Simulation summary

Zr0.58Pb0.37Ba0.05O1.58 glass | r²SCAN with HSE06's shift (remark: a learned potential made the glass) | calculated Tauc gap 3.457 eV | refractive index at a wavelength of 633 nm 2.233
Cu2SnTe3 (Imm2), at 6 GPa | PET-OMat-S (machine-learned potential) (remark: without LO-TO splitting) | maximum zone-center phonon frequency (no LO-TO splitting) 217 cm⁻¹
CaBiO2F (#11) | r2SCAN | electric field gradient (EFG) Vzz at calcium nuclei 3.02 ×10²¹ V/m² | EFG asymmetry parameter η at the Ca site 0.47 | magnitude of the Ca quadrupole coupling constant 2.98 MHz | frequency of the uppermost Ca NQR line 0.624 MHz | electric field gradient (EFG) Vzz at bismuth nuclei -61.0 ×10²¹ V/m² | EFG asymmetry parameter η at the Bi site 0.30
BaPt2S4 (#11), holes | r²SCAN + SOC (remark: The undoped crystal's own electrons and holes change the coefficient by 10 μV/K or more up to 10¹⁸ per cm³ at 900 K, and the second set's often at heavier doping and lower temperature too. Those values hang on the gap, and on giving electrons and holes the same relaxation time. r2SCAN usually makes a gap too narrow. HSE06 gives these bands a gap of 2.12 eV) | S (600 K, doping 1e+18 cm⁻³) 745 μV K⁻¹ | S (600 K, doping 1e+19 cm⁻³) 546 μV K⁻¹ | S (600 K, doping 1e+20 cm⁻³) 348 μV K⁻¹ | S (600 K, doping 1e+21 cm⁻³) 152 μV K⁻¹